First-principles data

Crystal, Space group, Case, Functional, Result, measured
double perovskite Cs₂NaScF₆, -, -, r²SCAN, density 4.33 g/cm³; energy above competing phases -49 meV/atom; cohesive energy 4.76 eV/atom, -
Ti₂Nb₃Ga₃, "I4/m, tetragonal", -, r²SCAN, density 7.32 g/cm³; energy above competing phases 28 meV/atom; cohesive energy 5.08 eV/atom; states at Fermi level 0.69 per eV per atom, -
LaYFe₄B₄, "P4/mmm, tetragonal", -, r²SCAN, density 6.38 g/cm³; energy above competing phases 65 meV/atom; cohesive energy 5.43 eV/atom; states at Fermi level 0.45 per eV per atom, -
KCuGaF₆, "P4̄2₁m, tetragonal", -, r²SCAN, density 3.89 g/cm³; cohesive energy 4.02 eV/atom, -
K₂PdAs₂, "Cmcm, orthorhombic", -, r²SCAN, density 4.15 g/cm³; energy above competing phases 189 meV/atom; states at Fermi level 0.65 per eV per atom, -
Mn₂Co₅As, "P4/mmm, tetragonal", -, r²SCAN, density 8.46 g/cm³; cohesive energy 4.26 eV/atom; states at Fermi level 0.37 per eV per atom, -
LiOH·H₂O, "Cm, monoclinic", -, r2SCAN+D4, density 1.40 g/cm³; energy above competing phases 122 meV/atom, LiOH(H2O) (C2/m): density 1.51 g/cm³ (293 K)
NaFeO₃, "R3̄, rhombohedral", -, PBE, density 3.71 g/cm³; cohesive energy 4.42 eV/atom, -
PbAu₂O₂, "C2/c, monoclinic", -, r2SCAN+rVV10, density 12.01 g/cm³; energy above competing phases 82 meV/atom; cohesive energy 3.79 eV/atom, -
YPtAs, "P6₃/mmc, hexagonal", -, r²SCAN, density 9.84 g/cm³; energy above competing phases -28 meV/atom; cohesive energy 5.60 eV/atom; states at Fermi level 0.23 per eV per atom, -
cotunnite-type barium diiodide, -, spin-restricted, PBE, density 4.92 g/cm³; cohesive energy 3.32 eV/atom, "BaI2 (Pnma): cohesive energy 237 kcal/mol; BaI2 (orthorhombic, Pnma): density 5.236 g/cm³"
Na₂S (sodium monosulfide), "P6₃/mmc, hexagonal", -, r²SCAN, density 2.15 g/cm³; energy above competing phases 97 meV/atom; cohesive energy 2.88 eV/atom, "Na2S (Fm-3m): cohesive energy 204.7 kcal/mol; Na2S (fluorite, Fm-3m): density 1.86 g/cm³ (pycnometric)"
K₂CaSb₄O₁₂, "R3̄, rhombohedral", -, r²SCAN, density 4.85 g/cm³; energy above competing phases 7 meV/atom; cohesive energy 4.44 eV/atom, -
double perovskite Ba₂CaReO₆, "Fm3̄m, cubic", -, PBE, density 6.62 g/cm³; energy above competing phases -59 meV/atom; cohesive energy 5.76 eV/atom; states at Fermi level 0.43 per eV per atom, -
NiRhF₇, "P1̄, triclinic", -, r2SCAN+U, density 4.42 g/cm³; energy above competing phases 31 meV/atom; states at Fermi level 0.23 per eV per atom, -
Ba₂V₃F₁₂, "R3, rhombohedral", -, r²SCAN, density 4.10 g/cm³; cohesive energy 5.23 eV/atom, -
LiSr₂Bi, "Fm3̄m, cubic", -, HSE06, density 4.72 g/cm³, -
Cu3NbS4, Fmm2, -, r2SCAN+rVV10, density 4.41 g/cm³; energy above competing phases 24 meV/atom; cohesive energy 4.60 eV/atom, -
CoVO₃, "Pna2₁, orthorhombic", -, r²SCAN, density 5.08 g/cm³; energy above competing phases 26 meV/atom, -
RhVO₄ (rhodium orthovanadate), "Cmmm, orthorhombic", -, r²SCAN, density 6.01 g/cm³; cohesive energy 5.38 eV/atom; states at Fermi level 0.39 per eV per atom, -
Th₂O₃Br₂, "R3̄m, rhombohedral", -, r²SCAN, density 7.63 g/cm³; cohesive energy 6.60 eV/atom, -
KBaInBr4, Cc, -, r2SCAN+rVV10, density 4.33 g/cm³; energy above competing phases 21 meV/atom; cohesive energy 3.53 eV/atom, -
RbLaMg₄As₄, "C2/c, monoclinic", -, r²SCAN, density 4.02 g/cm³; energy above competing phases 15 meV/atom; cohesive energy 3.31 eV/atom, -
La3VC3, Cmcm, -, r²SCAN, density 6.17 g/cm³; energy above competing phases 125 meV/atom; cohesive energy 5.85 eV/atom; states at Fermi level 0.26 per eV per atom, -